With r²SCAN, we obtain for orthorhombic SrBaZr2O6 (Amm2, orthorhombic) a conventional cell volume of 291.4 Å³ and a number of formula units Z of 2.
With r²SCAN, we obtain for monoclinic Mg2ZrAu (C2/m, monoclinic) a conventional cell volume (160 atoms) of 3314 Å³.
With PBEsol, we obtain for Mn3CoNi2 (Pmmm) (remark: not the ground state) a conventional cell volume of 62.27 Å³, a number of atoms in the cell of 6 and a volume per atom of 10.38 Å³.
With PET-MAD-S 1.6 (machine-learned potential), we obtain for trigonal Ag2TcF6 (P-3m1, trigonal) a conventional cell volume of 114.7 Å³ and a number of formula units Z of 1.